Calculated properties

* tetragonal K₆Co₂O₅(110) surface (P4₂/mnm, #136), outermost layer CoO₂, subsurface 4 K, from the bulk band edges: r2SCAN+U surface ionization energy 2.62 eV